Computed values

We ran SevenNet-0 (machine-learned potential) on cubic ErMg2La [Fm-3m] and found that its unit cell volume (Z = 4) is 460.0 Å³ and its volume per atom is 28.75 Å³.
We ran PBEsol on Al4GaN5 [Immm] and found that its conventional cell volume (20 atoms) is 170.2 Å³.
We ran PET-OMat-S+D3(BJ) (machine-learned potential) on monoclinic AgAuS [C2/c] and found that its volume of the unit cell is 524.9 Å³, its number of formula units Z is 8 and its volume per atom is 21.87 Å³.
We ran PBEsol on monoclinic TiNiGe2Si2 [C2] and found that its unit cell volume is 169.1 Å³ and its number of atoms in the cell is 12.
We ran r2SCAN on rhombohedral ThPt5Sb [R-3m] and found that its unit cell volume (hexagonal axes) is 782.5 Å³ and its number of atoms in the cell is 42.
When monoclinic ZnHgSe2 [Cm] is calculated with optB86b-vdW, the volume of the conventional unit cell is 419.8 Å³ and the number of atoms in the cell is 16.
When orthorhombic ZnSnN2 [Pna21] is calculated with HSE06, the unit cell volume (Z = 4) is 215.2 Å³.
We ran PBE on triclinic Mg3SnGe2Si2N8 [P1] and found that its cell volume V (16 atoms) is 198.6 Å³.
When trigonal KZnPuCl6 [P-31c] is calculated with r²SCAN+rVV10, the cell volume (18 atoms) is 516.6 Å³.
We ran r²SCAN+rVV10 on InSb and found that its unit cell volume (8 atoms) is 277.4 Å³ and its volume per atom is 34.67 Å³.
We ran HSEsol on monoclinic CaB3O3(OH)5·4H2O [P2_1/c] and found that its unit-cell volume (116 atoms) is 939.6 Å³.
When hexagonal Ba2H3NSe6 [P-62m] is calculated with r2SCAN, the cell volume V (Z = 1) is 296.0 Å³ and the volume per atom is 24.67 Å³.